Simulation summary

We ran r2SCAN+U on Mn<sub>2</sub>VO<sub>4</sub> [No. 8] and found that its μ<sub>0M</sub> is 0.89 T.
When N6 Pa5 Pu1 [No. 12] is calculated with DFT-r2SCAN, the μ<sub>0M</sub> is 0.30 T and the spin polarization at the Fermi level is 8 %.
We ran DFT-r2SCAN on Zr<sub>2</sub>N [No. 164] and found that its μ<sub>0M</sub> is 0.13 T and its spin polarization at the Fermi level is -41 %.
When HfTaFeCo [No. 216] is calculated with DFT-r2SCAN, the μ<sub>0M</sub> is 0.38 T and the spin polarization at the Fermi level is 58 %.
We ran r2SCAN+rVV10 on Cr2 Rb2 Te6 U1 [No. 12] and found that its μ<sub>0M</sub> is 0.24 T.
When Fe<sub>4</sub>Ni<sub>15</sub>Cu [No. 123] is calculated with DFT-r2SCAN, the μ<sub>0M</sub> is 1.23 T and the spin polarization at the Fermi level is -53 %.
When CoNiZnGe [No. 216] is calculated with DFT-r2SCAN, the μ<sub>0M</sub> is 0.35 T and the spin polarization at the Fermi level is 18 %.
When LaNi<sub>2</sub>Rh [No. 166] is calculated with DFT-r2SCAN, the μ<sub>0M</sub> is 0.17 T and the spin polarization at the Fermi level is -47 %.
When BaRhBiSb [No. 129] is calculated with r2SCAN+rVV10, the μ<sub>0M</sub> is 0.031 T and the spin polarization at the Fermi level is -8 %.
We ran DFT-r2SCAN on TlCeP<sub>2</sub>S<sub>6</sub> [No. 14] and found that its μ<sub>0M</sub> is 0.047 T.
We ran DFT-r2SCAN on TlPbCu<sub>2</sub>F<sub>8</sub> [No. 82] and found that its μ<sub>0M</sub> is 0.069 T and its spin polarization at the Fermi level is -100 %.
We ran DFT-r2SCAN on Ni<sub>12</sub>AlSn<sub>3</sub> [No. 123] and found that its μ<sub>0M</sub> is 0.081 T and its spin polarization at the Fermi level is -51 %.